Calculated properties

rhombohedral Sr₂AgSb (R-3m) was studied in rVV10, where its unit cell volume (hexagonal axes) equals 381.3 Å³ and its number of atoms in the cell equals 12. orthorhombic MgCd₂Hg₂Te₅ (Imm2) was studied in PBEsol, where its volume of the conventional unit cell equals 684.4 Å³ and its number of formula units Z equals 2. tetragonal Pb₃S₂Se (I4/mmm) was studied in PET-MAD-S 1.6 (machine-learned potential), where its cell volume V equals 332.2 Å³ and its number of formula units Z equals 2. Within r²SCAN, monoclinic Ta₁₁Ga₄ (P2/m) is found to have a volume of the conventional unit cell of 513.6 Å³ and a number of formula units Z of 2. Within PBEsol, hexagonal Sc₂TiNbCN₃ (P6₃mc) is found to have a conventional cell volume of 168.6 Å³, a number of formula units Z of 2 and a volume per atom of 10.54 Å³. monoclinic InCrO₃ (P2₁/c) was studied in r2SCAN+U, where its unit-cell volume (Z = 4) equals 225.2 Å³ and its volume per atom equals 11.26 Å³. Within r²SCAN, rhombohedral In₇P₃As₄ (R3m) is found to have a conventional cell volume (hexagonal axes, 42 atoms) of 1146 Å³. orthorhombic Sr₂PdAu₃Ge₄ (C222) was studied in PET-MAD-S 1.6 (machine-learned potential), where its conventional cell volume equals 419.0 Å³, its number of atoms in the cell equals 20 and its volume per atom equals 20.95 Å³.